First-principles data

We ran hybrid DFT (HSE06) on GaSbF6 (C2/m) and found that its high-frequency dielectric constant is 2.48, its index of refraction is 1.58, its birefringence Δn is 0.012, its normal-incidence reflectance below the band gap is 0.050 and its electronic polarisability is 9.75 Å³ per formula unit.
When CuAu-ordered GaInP2 (P-4m2, No. 115) is calculated with hybrid DFT (HSE06), the high-frequency dielectric constant is 9.11, the index of refraction is 3.02, the birefringence Δn is 0.018, the normal-incidence reflectance below the band gap is 0.252 and the electronic polarisability is 16.0 Å³ per formula unit.
When NiSeO4 (Cmcm) is calculated with r2SCAN+U and HSE06, the high-frequency dielectric constant is 3.37, the ionic contribution to the dielectric constant is 3.32, the index of refraction is 1.84, the birefringence Δn is 0.044, the normal-incidence reflectance below the band gap is 0.087 and the electronic polarisability is 7.40 Å³ per formula unit.
We ran DFT (r2SCAN) on rhombohedral Al4C3 and found that its high-frequency dielectric constant is 7.24, its ionic contribution to the dielectric constant is 8.67, its index of refraction is 2.69, its birefringence Δn is 0.201, its normal-incidence reflectance below the band gap is 0.210 and its electronic polarisability is 12.9 Å³ per formula unit. When it is measured, the refractive index is 2.7 (at 589 nm, single value).
When BaF4OTi (C2, No. 5) is calculated with r2SCANh, the high-frequency dielectric constant is 2.72, the lowest Γ-point optical vibrational wavenumber is 90 cm^-1 and the highest Γ-point phonon frequency including LO–TO splitting is 901 cm^-1.
When Sr4ScMoO8 (P2/m) is calculated with hybrid DFT (HSE06), the high-frequency dielectric constant is 4.10, the index of refraction is 2.03, the birefringence Δn is 0.031, the normal-incidence reflectance below the band gap is 0.115 and the electronic polarisability is 24.5 Å³ per formula unit.
We ran DFT (r2SCAN) on orthorhombic Sb2Se3 (after r2SCAN+rVV10 structural relaxation) and found that its high-frequency dielectric constant is 15.0. As measured, it has an electronic permittivity of 13.7 (Sb2S3 type, single crystal, in the basal plane, 300 K, infrared reflectivity).
When Sr3Pd2O6 (C2/c) is calculated with hybrid DFT (HSE06), the high-frequency dielectric constant is 4.71, the index of refraction is 2.17, the birefringence Δn is 0.355, the normal-incidence reflectance below the band gap is 0.136 and the electronic polarisability is 20.5 Å³ per formula unit.
We ran r2SCAN0 on cubic Ba2O6TaY and found that its high-frequency dielectric constant is 3.87.
We ran r2SCAN0 on Rb2PbF6 (P-3m1) and found that its high-frequency dielectric constant is 2.13, its lowest Γ-point optical vibrational wavenumber is 37 cm^-1 and its highest Γ-point phonon frequency including LO–TO splitting is 549 cm^-1.
We ran r2SCANh on stibiocolumbite (NbO4Sb) and found that its high-frequency dielectric constant is 5.27, its lowest Γ-point optical vibrational wavenumber is 45 cm^-1 and its highest Γ-point phonon frequency including LO–TO splitting is 927 cm^-1.
When BaCd2P2 (P-3m1) is calculated with r2SCAN and r2SCAN+rVV10, the high-frequency dielectric constant is 10.1, the ionic contribution to the dielectric constant is 8.89, the index of refraction is 3.18, the birefringence Δn is 0.145, the normal-incidence reflectance below the band gap is 0.272 and the electronic polarisability is 22.8 Å³ per formula unit.
We ran r2SCAN and r2SCAN+rVV10 on AsIn3Se4Zn (P1, No. 1) and found that its high-frequency dielectric constant is 7.58, its ionic contribution to the dielectric constant is 3.34, its index of refraction is 2.75, its birefringence Δn is 0.034, its normal-incidence reflectance below the band gap is 0.218 and its electronic polarisability is 40.3 Å³ per formula unit.
We ran DFT (r2SCAN) on LiMgPO4 (Pnma) and found that its high-frequency dielectric constant is 2.58, its ionic contribution to the dielectric constant is 4.55, its index of refraction is 1.61, its birefringence Δn is 0.018, its normal-incidence reflectance below the band gap is 0.054 and its electronic polarisability is 5.74 Å³ per formula unit.
We ran DFT (r2SCAN) on Ba3GeMgN4 (Pnna, No. 52) and found that its high-frequency dielectric constant is 6.10, its ionic contribution to the dielectric constant is 16.2, its index of refraction is 2.47, its birefringence Δn is 0.048, its normal-incidence reflectance below the band gap is 0.179 and its electronic polarisability is 25.0 Å³ per formula unit.
When CsFePO4·6H2O (Imm2, No. 44) is calculated with hybrid DFT (HSE06), the high-frequency dielectric constant is 2.27, the index of refraction is 1.51, the birefringence Δn is 0.003, the normal-incidence reflectance below the band gap is 0.041 and the electronic polarisability is 18.0 Å³ per formula unit.
When Sr2GeS4 (Ama2) is calculated with hybrid DFT (HSE06), the high-frequency dielectric constant is 4.53, the index of refraction is 2.13, the birefringence Δn is 0.067, the normal-incidence reflectance below the band gap is 0.130 and the electronic polarisability is 22.9 Å³ per formula unit.
We ran hybrid DFT (HSE06) on Cl6CsW (C2/c, No. 15) and found that its high-frequency dielectric constant is 3.46, its index of refraction is 1.86, its birefringence Δn is 0.035, its normal-incidence reflectance below the band gap is 0.091 and its electronic polarisability is 24.0 Å³ per formula unit.
We ran r2SCAN and PBEsol+U on Nd4MnOSe6 (P63mc) and found that its high-frequency dielectric constant is 9.13, its ionic contribution to the dielectric constant is 14.4, its index of refraction is 3.02, its birefringence Δn is 0.048, its normal-incidence reflectance below the band gap is 0.253 and its electronic polarisability is 49.5 Å³ per formula unit.
When Ba3O6PtZn (R-3c, No. 167) is calculated with DFT (r2SCAN), the high-frequency dielectric constant is 4.69, the ionic contribution to the dielectric constant is 10.5, the index of refraction is 2.16, the birefringence Δn is 0.122, the normal-incidence reflectance below the band gap is 0.135 and the electronic polarisability is 22.3 Å³ per formula unit.
When MnO6TaZn2 (P1, No. 1) is calculated with hybrid DFT (HSE06), the high-frequency dielectric constant is 4.82, the index of refraction is 2.19, the birefringence Δn is 0.153, the normal-incidence reflectance below the band gap is 0.140 and the electronic polarisability is 14.4 Å³ per formula unit.
We ran hybrid DFT (HSE06) on Ba2O6RhTa (P6_3/mmc, No. 194) and found that its high-frequency dielectric constant is 4.90, its index of refraction is 2.21, its birefringence Δn is 0.090, its normal-incidence reflectance below the band gap is 0.142 and its electronic polarisability is 18.6 Å³ per formula unit.
We ran DFT (r2SCAN) on AgO5SeV (Pbcm, No. 57) (remark: has imaginary modes) and found that its high-frequency dielectric constant is 5.33, its index of refraction is 2.31, its birefringence Δn is 0.610, its normal-incidence reflectance below the band gap is 0.156, its electronic polarisability is 15.4 Å³ per formula unit and its highest LO frequency of the IR-active modes is 1017 cm^-1.
We ran hybrid DFT (HSE06) on AsLiNiO4 (Pnma, No. 62) and found that its high-frequency dielectric constant is 3.28, its index of refraction is 1.81, its birefringence Δn is 0.038, its normal-incidence reflectance below the band gap is 0.083 and its electronic polarisability is 7.62 Å³ per formula unit.
When RbErS2 (R-3m) is calculated with hybrid DFT (HSE06), the high-frequency dielectric constant is 4.36, the index of refraction is 2.09, the birefringence Δn is 0.182, the normal-incidence reflectance below the band gap is 0.124 and the electronic polarisability is 13.3 Å³ per formula unit.
When NaPSr (P-62m, No. 189) is calculated with r2SCAN and r2SCAN+rVV10, the high-frequency dielectric constant is 6.70, the ionic contribution to the dielectric constant is 8.64, the index of refraction is 2.59, the birefringence Δn is 0.011, the normal-incidence reflectance below the band gap is 0.196 and the electronic polarisability is 11.8 Å³ per formula unit.
When HgMg2Se3 (Cmc2_1, No. 36) is calculated with HSEsol, the high-frequency dielectric constant is 5.37, the lowest Γ-point optical vibrational wavenumber is 33 cm^-1 and the highest Γ-point phonon frequency including LO–TO splitting is 325 cm^-1.
We ran hybrid DFT (HSE06) on BeCl4Li2 (Pnma, No. 62) and found that its high-frequency dielectric constant is 2.72, its index of refraction is 1.65, its birefringence Δn is 0.022, its normal-incidence reflectance below the band gap is 0.060 and its electronic polarisability is 11.5 Å³ per formula unit.
We ran hybrid DFT (HSE06) on clinopyroxene CaGe2O6Zn and found that its high-frequency dielectric constant is 3.31, its index of refraction is 1.82, its birefringence Δn is 0.040, its normal-incidence reflectance below the band gap is 0.084 and its electronic polarisability is 12.4 Å³ per formula unit.
We ran DFT (r2SCAN) on Ca3N3V (Cmcm, No. 63) and found that its high-frequency dielectric constant is 7.39, its ionic contribution to the dielectric constant is 10.2, its index of refraction is 2.72, its birefringence Δn is 0.903, its normal-incidence reflectance below the band gap is 0.214 and its electronic polarisability is 18.0 Å³ per formula unit.
We ran hybrid DFT (HSE06) on GaInS3SeZn (P1, No. 1) and found that its high-frequency dielectric constant is 5.47, its index of refraction is 2.34, its birefringence Δn is 0.029, its normal-incidence reflectance below the band gap is 0.161 and its electronic polarisability is 23.6 Å³ per formula unit.
When ZrBr3 (P63/mcm) is calculated with r2SCAN+rVV10 shifted to the HSE06 gap, the high-frequency dielectric constant is 12.8, the static electronic birefringence is 3.432, the birefringence at 589 nm is 1.820, the E_onset (direct absorption, α = 1/μm) is 1.03 eV and the calculated absorption onset relative to the band gap is 0.16 eV.